First-principles data

## HfMnAu<sub>4</sub> (space group P4/mmm)
SevenNet-0 (machine-learned potential) results
unit-cell volume: 108.0 Å³
number of formula units Z: 1